First-principles data

- Sr4Y2(Se2)(P2Se6)Se4 (P-1): r2SCAN meta-GGA density 4.49 g/cm³, energy above competing phases 125 meV/atom, cohesive energy 4.11 eV/atom
- KTl2GaF6 (Fm-3m): r2SCAN meta-GGA energy above hull 9 meV/atom, cohesive energy 3.91 eV/atom, density 6.20 g/cm³, formation energy with spin-orbit coupling -2.558 eV/atom
- Sn5InPt3(051) surface (Imm2): r²SCAN+rVV10 surface energy 0.90 J/m²
- Cr4GaAgS8 (F-43m): r2SCAN meta-GGA volume 18.4 Å³ per atom